DFT results

| Crystal | Space group | Functional | Result |
|---|---|---|---|
| Cu12Ni5Sr2 | R-3m, #166 | r2SCAN | cell volume V (hexagonal axes) 776.3 Å³; number of formula units Z 3; volume per atom 13.62 Å³ |
| Zn3Ni4As | Im-3m, #229 | r2SCAN | unit cell volume (Z = 2) 188.5 Å³ |
| SnGa | Pmmn, #59 | r2SCAN | unit-cell volume 93.52 Å³; number of atoms in the cell 4 |
| W2S3Se | P3m1 | LDA | volume of the conventional unit cell 105.0 Å³; number of atoms in the cell 6; volume per atom 17.51 Å³ |
| Al2B2N3Sb | R3m, #160 | r2SCAN+rVV10 | conventional cell volume (hexagonal axes, Z = 3) 272.3 Å³ |
| TiRu2Ta | Fm-3m, #225 | revTPSS | unit cell volume (Z = 4) 238.3 Å³; volume per atom 14.89 Å³ |
| Zn5MgCa12 | Immm, #71 | r2SCAN | unit cell volume 1155 Å³; number of formula units Z 2; volume per atom 32.08 Å³ |
| Sc2BiP | R-3m | r2SCAN | unit cell volume (hexagonal axes) 270.8 Å³; number of formula units Z 3; volume per atom 22.57 Å³ |